* Sc3Ni2Ir [P-3m1]: r2SCAN resistivity–mean free path product along the worst axis 12.5 ×10⁻¹⁶ Ω m², current spin polarization -5 %
* Si2Te3 [No. 162], at T = 300 K: r²SCAN+rVV10 median velocity of phonons carrying heat along the worst-conducting direction 1.1 km s⁻¹, median phonon lifetime (heat-carrying modes, minimum-κ direction) 34 ps